r2SCAN+rVV10 gives monoclinic InCu2Te2S (space group Cc) a partial DOS of Cu 3d states at E_F per eV and Cu atom of 0.48, a partial DOS of In 5s states at E_F per eV and In atom of 0.013, a partial DOS of In 5p states at E_F per eV and In atom of 0.071, a partial DOS of Te 5s states at E_F per eV and Te atom of 0.012, a partial DOS of Te 5p states at E_F per eV and Te atom of 0.67 and a partial DOS of S 3p states at E_F per eV and S atom of 0.43.
r2SCAN with HSE06 band edges predicts that a Zn vacancy (VZn) in monoclinic copper zinc indium sulfide Cu2ZnIn2S5 (space group Cm) (growth conditions most conducive to defect formation) (remark: further charges may be stable) has a formation energy in the -1 charge state with the Fermi level at the valence band maximum of 1.05 eV and a formation energy in the -2 charge state with the Fermi level at the valence band maximum of 1.96 eV.
DFT (r2SCAN) predicts that trigonal Cd3MgSeTe3 (space group P3m1) (biaxial ε_∥ = -3.6%, (0001) plane) has an average volume per atom of 31.8 Å^3/atom.
r2SCAN+rVV10 predicts that a Ba3As2O8 (0001) (R-3m)/SrZrO3 (100) (Pm-3m) stack has a work of separation W_sep of 0.88 J/m2, a shortest interatomic distance across the interface of 2.23 angstrom and an interface dipole Δ of -1.86 eV.
DFT (r2SCAN) predicts that tetragonal palladium copper telluride Pd5Cu2Te (space group I4/mmm) has an interband contribution to ε_2 at 0.5 eV of 94, an interband contribution to ε_2 at 0.75 eV of 73, an interband contribution to ε_2 at 1 eV of 49, an interband contribution to ε_2 at 1.25 eV of 43, an interband contribution to ε_2 at 1.5 eV of 30 and an interband contribution to ε_2 at 2 eV of 18.
DFT-LDA gives tetragonal ZnK2SiTe4 (space group I-42m) a C33 of 65.81 GPa, a C44 of 13.67 GPa, a highest Γ-point phonon frequency of the simulation cell of 347.6 cm-1, a ν_H of 0.252, a longitudinal sound speed in the polycrystalline material of 3.072 km/s and a transverse acoustic velocity v_T in polycrystalline form of 1.770 km/s.
DFT (r2SCAN) predicts that CaIn2As2 (space group R-3m) has a C33 of 97.91 GPa, a C44 of 30.50 GPa, a ν_H of 0.239, a longitudinal sound speed in the polycrystalline material of 4.342 km/s, a transverse acoustic velocity v_T in polycrystalline form of 2.543 km/s and a Debye temperature derived from elastic moduli of 280.0 K.
DFT (r2SCAN) predicts that hexagonal titanium silicide Ti3Si (space group P63/mmc) has a theoretical energy gap of 0.00 eV.